According to PET-OMat-S (machine-learned potential), trigonal TaTiMo (P3m1) has a bulk modulus B of 173 GPa.